Calculated properties

According to r²SCAN+rVV10 with HSE06 band edges, monolayer PtSe2 on Os(0001) (remark: this method failed a lab check: a barrier's change between two contacts, against spectra) has an n-SBH of 1.174 eV and a p-SBH of 0.567 eV.

According to r²SCAN+rVV10 with HSE06 band edges, tantalum dioxide (100)/tetragonal hafnium oxide (100) (remark: this method failed a lab check: a barrier's change between two metals on one substrate) has an n-SBH of 1.17 eV and a p-SBH of 5.13 eV.

According to r²SCAN+rVV10 with HSE06 band edges, Fm-3m Al(111) on P-31m PbSb2O6(10-11) (remark: this method failed a lab check: a barrier's change between two metals on one substrate) has an n-SBH of 0.433 eV and a p-SBH of 2.78 eV.

At the r²SCAN+rVV10 with HSE06 band edges level, ScPt3(100)/Ba2PdF6(100) (remark: this method failed a lab check: a barrier's change between two metals on one substrate) shows an n-SBH of 1.12 eV and a p-SBH of 2.91 eV.

According to r²SCAN with HSE06 band edges, aluminum nitride (0001) with an iron overlayer (remark: this method failed its lab check) has an n-SBH of 2.76 eV and a p-SBH of 2.85 eV.

At the r²SCAN+rVV10 with HSE06 band edges level, Ti2InN(0001)/digallium pentatelluride (100) (remark: this method failed a lab check: a barrier's change between two metals on one substrate) shows an n-SBH of 0.75 eV and a p-SBH of 0.75 eV.

At the r²SCAN+rVV10 with HSE06 band edges level, aluminum(111) bonded to beryllium oxide (10−10) (wurtzite structure) shows an n-SBH of 4.51 eV.

At the r²SCAN with HSE06 band edges level, InGaAs2(110) with a thulium overlayer (remark: this method failed a lab check: a barrier's change between two contacts on one III–V crystal; this method failed a lab check: a barrier's change between two nitrides or other such compounds on Si or Ge; 4f levels left out) shows an n-SBH of -0.31 eV and a p-SBH of 0.83 eV.